DFT results

SevenNet-0+D3(BJ) (machine-learned potential) gives monoclinic ScTaO4 in #14 a unit cell volume (12 atoms) of 144.1 Å³ and a volume per atom of 12.01 Å³.